crystal	space group	functional	remark	result
Cd₂STe	#26	PBEsol	-	cell volume V (8 atoms) 233.6 Å³
Ag₃GeS₄	#121	PBEsol	-	cell volume V 345.4 Å³; number of atoms in the cell 16
Cd₄Te₃Se	#186	PBE	-	cell volume V (16 atoms) 553.0 Å³
FeB₇As₈O₃₂	#82	r2SCAN+U	-	cell volume V 1143 Å³; number of formula units Z 2; volume per atom 11.91 Å³
InB4P5	Cm	PET-OMAD-S (machine-learned potential)	-	cell volume V 271.7 Å³; number of formula units Z 2; volume per atom 13.59 Å³
NaSbO₂ (sodium antimonite)	#15	r2SCAN	-	cell volume V (Z = 4) 247.4 Å³
B₂O₃NH₃	#1	r2SCAN	-	cell volume V 71.55 Å³; number of formula units Z 1
Ba8Ni3Si43	R32	r2SCAN	-	cell volume V (hexagonal axes) 3290 Å³; number of atoms in the cell 162
LiCu₃S₂	#224	r2SCAN	-	cell volume V 169.6 Å³; number of atoms in the cell 12
half-Heusler TiPtGe	F-43m	PBE	-	cell volume V (12 atoms) 214.7 Å³
Hg₂Zn₃Se₃Te₂	#8	PET-OMAD-S (machine-learned potential)	-	cell volume V (20 atoms) 538.2 Å³
Ag₂CuPSe₄	#121	r2SCAN+rVV10	-	cell volume V 367.8 Å³; number of formula units Z 2
Cd₃Zn₅S₈	#6	Stillinger-Weber (force field)	-	cell volume V (16 atoms) 345.5 Å³
ScIn₂AlN₄	#65	LDA	-	cell volume V 175.1 Å³; number of formula units Z 2; volume per atom 10.94 Å³
Ba₈Ta₁₄WTcO₄₈	#149	r2SCAN	-	cell volume V (72 atoms) 1125 Å³
CoPdSb₂	#164	r2SCAN+rVV10	-	cell volume V 72.86 Å³; number of atoms in the cell 4
LiNbRhGa	#216	HSE06	-	cell volume V 224.5 Å³; number of atoms in the cell 16
Pd2InGa	P4/mmm	PBEsol	-	cell volume V 63.06 Å³; number of formula units Z 1; volume per atom 15.77 Å³
HfAu4Hg	C2/m	r2SCAN	doubtful: it relaxed to a cell whose proportions differ from the given one's by over 8%	cell volume V (12 atoms) 227.2 Å³
HfTiN2	Pmma	PET-OMAD-S (machine-learned potential)	-	cell volume V 83.28 Å³; number of atoms in the cell 8; volume per atom 10.41 Å³
Cs₂Hg₂Br₂ICl₃	#6	GAM	-	cell volume V 445.6 Å³; number of formula units Z 1; volume per atom 44.56 Å³
CoMn₇	#225	TM	doubtful	cell volume V 332.6 Å³; number of formula units Z 4
Zr2AgAuIn4	Amm2	MACE-MPA-0 (machine-learned potential)	-	cell volume V (16 atoms) 339.7 Å³
BaPbZr₂O₆	#146	r2SCAN	-	cell volume V (hexagonal axes, 30 atoms) 442.5 Å³